Task: estimate the HSE06 + spin-orbit coupling result for hole transport in Ag(C₄H₄N₂)(NO₂) in #15.
Answer: peak relaxation-time-normalized power factor at 300 K 8.9 ×10¹⁰ W/(m K² s), peak relaxation-time-normalized power factor at 600 K 13 ×10¹⁰ W/(m K² s) and peak relaxation-time-normalized power factor at 900 K 15 ×10¹⁰ W/(m K² s)

Task: estimate the DFT-r2SCAN result for Mg2SbO2(AsO4) in Cmcm.
Answer: CBM effective mass 0.94 mₑ

Q: What does PBEsol+DMFT at 600 K with a fixed double counting, paramagnetic give for Co₃FeZr₂ in #166?
A: The paramagnetic DMFT band gap is 0.0 eV, the DMFT mass enhancement is 1.99, the DMFT electronic specific heat coefficient per formula unit is 46.4 mJ/(mol K²), the highest DMFT-calculated instantaneous local moment along the quantization axis is 2.12 μB and the largest long-lived local moment along one axis in paramagnetic DMFT is 1.30 μB.

Task: estimate the DFT-r2SCAN result for the (011) surface of Au₂Sr in #74 (top layer SrAu, then Au).
Answer: surface energy γ 0.63 J/m^2